Simulation summary

[LDA] copper zinc oxide (Cu2ZnO4) (Fd-3m): net magnetic moment = 2.68 μB/formula unit